Computed values

Crystal; Symmetry; Theory; Remark; Result
YCo2Ga5; P4/mmm; r²SCAN; -; "cell volume V 123.4 Å³; number of atoms in the cell 8; volume per atom 15.42 Å³"
C10H17N7O2; P-1; r²SCAN+rVV10; -; "unit-cell volume 623.5 Å³; number of formula units Z 2"
alpha-NaS; -; PBE+D3(BJ); -; unit cell volume (12 atoms) 259.0 Å³
BaLaNO; Pca21; r²SCAN+D3(BJ); doubtful: it relaxed to a cell whose proportions differ from the given one's by over 8%; "unit-cell volume 369.6 Å³; number of formula units Z 4"
RbSrSb; P4/nmm; GGA-PBEsol; -; unit cell volume (6 atoms) 266.6 Å³
Nb4Ru5Co; C2/m; r²SCAN; -; volume of the unit cell (Z = 2) 300.8 Å³
Pt2Ag3; I4/mmm; EAM (force field); -; unit cell volume (Z = 2) 156.7 Å³
Sr2(BH4)I3; P3m1; LDA; -; unit-cell volume (10 atoms) 226.4 Å³
Sc2FeRu3C2P2; Cm; r²SCAN; -; "cell volume V 264.8 Å³; number of formula units Z 2"
PtPb2; P31m; GGA-PBE; -; "conventional cell volume 238.0 Å³; number of atoms in the cell 9"
Sn3Se; Pmm2; r²SCAN; -; cell volume (4 atoms) 112.2 Å³
Na2AgSrF8; P-1; r²SCAN; -; "volume of the unit cell 167.6 Å³; number of formula units Z 1"